* Mg2ZrCu [Cmcm]: hybrid DFT (HSE06) (remark: doubtful: it includes the strain energy of another functional's geometry) formation energy per atom 0.01 eV/atom
* LaAg10Zn2 [C2/m]: DFT (r2SCAN) formation energy per atom -0.12 eV/atom